| formula | space group | theory | remark | result |
|---|---|---|---|---|
| VNiSi | Pnma | PBEsol | - | unit cell volume (12 atoms) 142.5 Å³ |
| CsHf2P3 | P-3m1 | r2SCAN+rVV10 | - | unit cell volume (Z = 1) 139.4 Å³ |
| SnGe3 | P3m1 | PET-OMat-S (machine-learned potential) | - | unit cell volume 108.3 Å³; number of formula units Z 1 |
| Mo2CoNi | Pmm2 | PBEsol | - | unit cell volume 50.31 Å³; number of atoms in the cell 4 |
| BaSr3Mg2As4 | Cm | PET-OMat-S (machine-learned potential) | - | unit cell volume (20 atoms) 608.7 Å³ |
| ZrBH | P63/mmc | PBE | - | unit cell volume (12 atoms) 116.4 Å³ |
| Mn2PF | R-3m | PBEsol | not the ground state | unit cell volume (hexagonal axes, Z = 3) 159.6 Å³ |
| LaLuSe3 | Pnma | r2SCAN+D3(BJ)-ATM | - | unit cell volume (20 atoms) 542.6 Å³ |
| Ag3PtAu4Al8 | P1 | PBEsol | - | unit cell volume (Z = 1) 265.7 Å³ |
| Co2FeNi6 | C2/m | r2SCAN | - | unit cell volume (Z = 2) 192.8 Å³ |
| Ca3Cu2Be2P4 | P-3m1 | PBEsol | - | unit cell volume 188.8 Å³; number of atoms in the cell 11; volume per atom 17.17 Å³ |
| Lu2NiSn6 | Cmmm | r2SCAN | - | unit cell volume 420.1 Å³; number of atoms in the cell 18 |
| BaPtIn6 | P4/mmm | r2SCAN | - | unit cell volume 212.0 Å³; number of atoms in the cell 8 |
| CuHgAlTe3 | C2221 | HSE06 | - | unit cell volume 720.0 Å³; number of atoms in the cell 24; volume per atom 30.00 Å³ |
| Cd2TeSe | P4/mmm | rev-vdW-DF2 | - | unit cell volume 102.9 Å³; number of atoms in the cell 4 |
| Sb4As2TeS3 | Cm | r2SCAN+D3(BJ) | - | unit cell volume 520.8 Å³; number of formula units Z 2 |
| InAl3P4 | Pmm2 | PBEsol | - | unit cell volume 172.5 Å³; number of formula units Z 1 |
| LiTlPbF6 | P312 | r2SCAN | - | unit cell volume (Z = 1) 138.0 Å³ |
| TiBiO4 | Cmcm | PBEsol | - | unit cell volume (Z = 4) 316.2 Å³ |
| GdCuSi2 | Cmcm | r2SCAN | - | unit cell volume (Z = 4) 273.1 Å³ |
| CdGa2Se4 | P-42m | PET-OMat-S (machine-learned potential) | - | unit cell volume (7 atoms) 188.9 Å³ |
| Fe5Al8 | I-43m | r2SCAN | - | unit cell volume 675.5 Å³; number of formula units Z 4; volume per atom 12.99 Å³ |
| Ga6AlSn | P4/mmm | r2SCAN | - | unit cell volume 151.8 Å³; number of atoms in the cell 8 |
| ZrTi2SnN | Cmcm | r2SCAN | - | unit cell volume (Z = 4) 321.6 Å³; volume per atom 16.08 Å³ |